Simulation summary

Compound	Symmetry	System	Theory	Remark	Result	lab value
Ca$_{2}$S$_{4}$Zr	Pbam	-	r2SCAN	-	rms displacement at 298 K (S, a) 0.092 Å; rms displacement at 298 K (S, b) 0.098 Å; rms displacement at 298 K (S, c) 0.087 Å	-
Mo$_{2}$NiPt	Pmm2	-	r2SCAN	-	nearest neighbours (Ni–Pt) 2.66 Å; nearest neighbours (Mo–Mo) 2.68 Å; nearest neighbours (Mo–Ni) 2.68 Å	-
Mg$_{4}$SSe$_{2}$Te	P$\bar{4}$m2	-	r2SCAN and r2SCAN+rVV10	-	highest polar longitudinal frequency 368 cm-1	-
Nb$_{2}$Se–3C-SiC(001) interface	-	-	r2SCAN with HSE06 band edges	this method failed its lab check	electron barrier 0.15 eV; hole barrier 2.08 eV	-
La$_{3}$O$_{12}$SrTi$_{4}$	P1	-	r2SCAN+U	-	field gradient Vzz (Sr) -4.71 ×10²¹ V/m²; field gradient's asymmetry (Sr) 0.45; quadrupole coupling size (Sr) 34.7 MHz; highest NQR line (Sr) 5.69 MHz	-
Nb$_{5}$Sb$_{2}$Ta	P$\bar{4}$m2	-	r2SCAN	-	volume 18 Å³/atom	-
cobalt distannide	Fm$\bar{3}$m	-	PBEsol+DMFT	-	largest lasting moment of a d shell in the paramagnet 0.123 μB; largest instantaneous moment of a d shell 1.335 μB; mass enhancement of the quasiparticles 1.247	-
C$_{6}$HfMo$_{3}$Ti$_{2}$(10$\bar{1}$2) surface	P6$_{3}$22	-	r2SCAN	-	work function 3.9 eV	-
CoIrMo$_{2}$Ru$_{2}$Si$_{6}$	Fmm2	+2.4% shear strain between [010] and [001]	PET-OMAD-S (machine-learned potential)	-	lowest optical phonon at the zone centre (negative if imaginary) 122.5 cm⁻¹	-
NaO$_{6}$RbTa$_{2}$	P4/mmm	-	r2SCAN	-	mean electron effective mass 0.46 m_e	-
CuRhSe$_{2}$	R$\bar{3}$m	-	r2SCAN	-	energy above hull 119 meV/atom; cohesive energy 3.90 eV/atom; density 6.38 g/cm³	-
Al$_{4}$Bi$_{2}$O$_{9}$	Pbam	-	r2SCAN	-	rms displacement along one axis (O, 0 K) 5.4 pm; rms displacement along one axis (O, 300 K) 7.9 pm; rms displacement along one axis (Al, 0 K) 4.2 pm; rms displacement along one axis (Al, 300 K) 6.2 pm; rms displacement along one axis (Bi, 0 K) 3.0 pm; rms displacement along one axis (Bi, 300 K) 7.0 pm	-
B2 MgY	-	-	B3LYP	-	elastic constant C33 57.6 GPa; elastic constant C44 39.9 GPa; elastic constant C66 39.9 GPa	C44 = 39 GPa
Ca$_{6}$FeO$_{12}$Rh$_{3}$	R32	-	r2SCAN+U	-	bulk modulus 136 GPa	-
CNbTa	Pmc2$_{1}$	-	HSE06	-	bulk modulus 267 GPa	-
S$_{4}$Tl$_{2}$TmY	P2/m	-	r2SCAN+rVV10	4f levels left out	energy above hull 1 meV/atom; density 6.51 g/cm³; formation energy with spin-orbit coupling -1.705 eV/atom	-